Calculated properties

DFT-r2SCAN gives NiZrSe2 (nickel zirconium selenide) [P3m1, trigonal] a net moment of 0.00 μB per formula unit.
DFT-r2SCAN predicts that NbAl5 intermetallic [P-62c, hexagonal] has a net moment of 0.00 μB per formula unit.
r2SCAN+U gives Sr2FeHfO6 [Fm-3m] a net moment of 0.00 μB per formula unit.
DFT-r2SCAN gives HfNi4Sn intermetallic [F-43m, cubic] (remark: the magnetic order is undecided) a net moment of 0.41 μB per formula unit.
r2SCAN+U gives TiTaO4 (titanium tantalum oxide) [Cmmm, orthorhombic] a net moment of 0.00 μB per formula unit.
r2SCAN+rVV10 predicts that NaH2P3O6F6 [C2/c, monoclinic] has a net moment of 0.00 μB per formula unit.
PBE+U predicts that Ni2Na2Si2O7 [Ama2, orthorhombic] (remark: another spin order may be lower) has a net moment of 4.00 μB per formula unit.
PBEsol+SOC gives Fe3N (triiron nitride) [P6322, hexagonal] a net moment of 6.13 μB per formula unit.
DFT-r2SCAN gives MnNp3S6 (manganese neptunium sulfide) [Cmc21, orthorhombic] a net moment of 0.00 μB per formula unit.
r2SCAN-L gives MnCrP2 (manganese chromium phosphide) [P63/mmc, hexagonal] (remark: another spin order may be lower) a net moment of 1.84 μB per formula unit.
r2SCAN+rVV10 gives K2Te7 (potassium telluride) [R-3, rhombohedral] a net moment of 0.00 μB per formula unit.
r2SCAN+rVV10 gives TlSc13Te20 (thallium scandium telluride) [C2/m, monoclinic] a net moment of 0.00 μB per formula unit.
r2SCAN+rVV10 predicts that KTlGe [P63/mmc] has a net moment of 0.00 μB per formula unit.
HSEsol gives LiTl2AgTe4 (lithium thallium silver telluride) [I-42m, tetragonal] a net moment of 0.00 μB per formula unit.
DFT-PBEsol gives LaSm3N4 [Pm-3m] (remark: another spin order may be lower) a net moment of 15.00 μB per formula unit.
WC gives PdNi3 intermetallic [R-3m, rhombohedral] a net moment of 2.33 μB per formula unit.
DFT-r2SCAN gives Sr3Ca5Mn8O24 (strontium calcium manganese oxide) [Pmc21, orthorhombic] a net moment of 0.00 μB per formula unit.
DFT-r2SCAN gives Ni3Pt8Cu intermetallic [P-3m1, trigonal] a net moment of 0.00 μB per formula unit.
r2SCAN+rVV10 predicts that HgScI5 (mercury scandium iodide) [I-4, tetragonal] has a net moment of 0.00 μB per formula unit.
DFT-r2SCAN predicts that WNi2Ir4Ga intermetallic [P4/mmm, tetragonal] has a net moment of 0.00 μB per formula unit.
DFT-HSE06 gives Sr2GaTaO6 [I4/m] a net moment of 0.00 μB per formula unit.
r2SCAN+rVV10 gives Mg2SeBr2 [R-3m, rhombohedral] a net moment of 0.00 μB per formula unit.
r2SCAN+rVV10 predicts that InZnAsTe [Pmn21, orthorhombic] has a net moment of 0.00 μB per formula unit.
DFT-r2SCAN predicts that K2Mn3CuP3 (potassium manganese copper phosphide) [P4/nmm, tetragonal] has a net moment of 0.00 μB per formula unit.